First-principles data

Task: estimate the r2SCAN+rVV10 result for I4/mmm La2BiO2(101) on P-4m2 Ga2AsP(001) [zincblende (100)] (remark: this method failed a lab check: work of separation).
Answer: work of separation 0.991 J/m²

Task: estimate the HSE06 with spin–orbit coupling result for p-type transport in UB$_2$O$_6$ in C2/c, #15.
Answer: Seebeck coefficient at 900 K (doping 1e+18 per cm³) 808 μV/K, Seebeck coefficient at 900 K (doping 1e+19 per cm³) 610 μV/K, Seebeck coefficient at 900 K (doping 1e+20 per cm³) 412 μV/K and Seebeck coefficient at 900 K (doping 1e+21 per cm³) 215 μV/K

Q: What does r2SCAN meta-GGA give for BaGa$_4$ in I4/mmm, #139?
A: The resistivity times mean free path along worst axis is 31.2 ×10⁻¹⁶ Ω m².

Task: estimate the r2SCAN and r2SCAN+rVV10 result for LiAsF$_6$·3H$_2$O in P6$_3$mc, #186.
Answer: static permittivity 5.9

Task: estimate the r2SCAN meta-GGA result for RuO$_2$F in Pnna, #52.
Answer: field gradient Vzz (Ru) -10.5 ×10²¹ V/m², field gradient's asymmetry (Ru) 0.48, quadrupole coupling size (Ru) 117 MHz, highest NQR line (Ru) 33.7 MHz, field gradient Vzz (O) 5.27 ×10²¹ V/m² and field gradient's asymmetry (O) 0.33

Q: What does r2SCAN+rVV10 give for Sc$_5$GeBi$_4$ in I4/m, #87?
A: The interband ε2 (3 eV) is 14 and the interband ε2 (5 eV) is 8.4.

Q: What does r2SCAN+rVV10 with HSE06 band edges give for Cd vacancy in MgHg2CdTe4 in I-42m (in the growth that favours it most)?
A: The formation energy with Fermi level in mid gap is 1.20 eV.

Task: estimate the r2SCAN with HSE06 band edges result for Ti3Pd on amorphous ZrO2 (remark: a learned potential made the glass; doubtful).
Answer: hole barrier 4.127 eV

Q: What does r2SCAN meta-GGA give for Co$_3$NiRh$_4$Ga$_8$ in Pm-3m, #221?
A: The density is 9.75 g/cm³, the energy above competing phases is 31 meV/atom, the cohesive energy is 4.42 eV/atom and the states at Fermi level is 0.31 per eV per atom.

Task: estimate the r2SCAN meta-GGA result for Li$_2$Sc$_2$PaSe$_6$ in C2/m, #12.
Answer: electron mass (at 7° from [10−1]) 0.72 m_e, electron mass (along b) 0.94 m_e and electron mass (at 7° from [101]) 1.1 m_e

Task: estimate the r2SCAN+U result for NiTa$_2$O$_6$ in P321, #150.
Answer: calculated least direct gap 3.51 eV and calculated band gap with spin-orbit coupling 3.26 eV

Task: estimate the r2SCAN meta-GGA result for Hf$_5$O$_2$ in C2/c, #15.
Answer: shear modulus 96 GPa and Young's modulus 242 GPa